crystal  space group  functional  result
HfO6Sr2Ti  Amm2  MACE-MPA-0+D3(BJ) (machine-learned potential)  cell volume V 263.2 Å³; number of formula units Z 2; volume per atom 13.16 Å³
cubic CsGeI3  -  PBEsol+D3(BJ)  unit cell volume 189.1 Å³; number of formula units Z 1; volume per atom 37.81 Å³
Cu3P  Pm-3m  HSEsol  unit-cell volume 82.30 Å³; number of formula units Z 1
V12AsP6  P-6  GGA-PBE  cell volume (Z = 1) 246.2 Å³